Simulation summary

Crystal  Space group  Functional  Remark  Result
NbSnS₂Se₂  P-3m1, #164  DFT (LDA)  -  cell volume V 125.3 Å³; number of atoms in the cell 6
CsPr(CO₃)₂  P-1, #2  r²SCAN+rVV10  -  cell volume V (Z = 4) 588.4 Å³
HfZrTi₂O₈  Cm, #8  MACE-MPA-0 (machine-learned potential)  -  cell volume V 319.1 Å³; number of formula units Z 2; volume per atom 13.30 Å³
CaTh₄Bi₅  Immm, #71  DFT (r2SCAN)  -  cell volume V (Z = 2) 685.2 Å³; volume per atom 34.26 Å³
AgIn₄AlSe₈  P-42m, #111  DFT-PBEsol  -  cell volume V (14 atoms) 382.1 Å³
Cu4ZnHgSn2Se6Te2  Cm  DFT-PBEsol  -  cell volume V 791.2 Å³; number of formula units Z 2; volume per atom 24.72 Å³
ZrMnPd₆  P4/mmm, #123  hybrid DFT (HSE06)  -  cell volume V 124.6 Å³; number of formula units Z 1
ZrCu₂Sb  P6₃/mmc, #194  HSE12  -  cell volume V 137.1 Å³; number of atoms in the cell 8; volume per atom 17.13 Å³
Ga4Al2Sb3As3  Cm  DFT-PBEsol  -  cell volume V (Z = 2) 620.7 Å³
As₄SeS₃Br₄  Cm, #8  PET-OMat-S+D3(BJ) (machine-learned potential)  -  cell volume V (Z = 2) 610.7 Å³
SrO₂ (strontium dioxide)  Cmcm, #63  BLYP  -  cell volume V (12 atoms) 220.2 Å³; volume per atom 18.35 Å³
Ta₂Co₇  C2/m, #12  DFT-PBEsol  doubtful: it relaxed to a cell whose proportions differ from the given one's by over 8%  cell volume V 209.8 Å³; number of atoms in the cell 18; volume per atom 11.65 Å³
FrGdMo2O8  P2/c  r²SCAN+U  -  cell volume V 404.4 Å³; number of formula units Z 2
thortveitite-type YDS  -  SevenNet-l3i5 (machine-learned potential)  -  cell volume V 295.4 Å³; number of formula units Z 2; volume per atom 13.43 Å³
Ta₂PtPd₄  C2/m, #12  PET-OMAD-S (machine-learned potential)  -  cell volume V (14 atoms) 212.7 Å³; volume per atom 15.19 Å³
B₂PN  I-42d, #122  PBEsol+D3(BJ)  -  cell volume V (Z = 4) 133.8 Å³; volume per atom 8.363 Å³
Ag₂CdSnTe₃S  Cm, #8  r²SCAN+rVV10  -  cell volume V 491.0 Å³; number of formula units Z 2
MoSnS₄  I-4, #82  mBEEF  -  cell volume V (Z = 2) 374.9 Å³
HfTiZn₂  P4mm, #99  PET-MAD-S 1.6 (machine-learned potential)  -  cell volume V 67.28 Å³; number of formula units Z 1; volume per atom 16.82 Å³
Cs₂NaPuBr₆  Fm-3m, #225  r²SCAN+rVV10  -  cell volume V (Z = 4) 1460 Å³
Ta₂Nb₂Co  I4/mmm, #139  DFT (r2SCAN)  -  cell volume V (Z = 2) 163.4 Å³
Mo₄IrPt₂Ag  Pmm2, #25  DFT (r2SCAN)  -  cell volume V 122.2 Å³; number of formula units Z 1
NbNi₂  Immm, #71  DFT (r2SCAN)  -  cell volume V (6 atoms) 76.84 Å³
MgAl₂SnO₆  P-3m1, #164  MACE-MPA-0+D3(BJ) (machine-learned potential)  -  cell volume V (10 atoms) 111.5 Å³